First-principles data

Within r2SCAN+U, CrF$_6$MoTl in C2/c is found to have a highest spin moment in any atom-centred sphere of 3.16 μB. Cs$_3$Np$_2$Se$_6$Zr in C2/m was studied in r2SCAN+rVV10, where its highest spin moment in any atom-centred sphere equals 3.76 μB. Al$_8$CoO$_{16}$Zn$_3$ in P$\bar{4}$m2 was studied in r2SCAN+U, where its highest spin moment in any atom-centred sphere equals 2.50 μB. Cl$_2$CoF$_2$Tl$_2$ in C2/m was studied in r2SCAN+U+rVV10, where its highest spin moment in any atom-centred sphere equals 2.55 μB.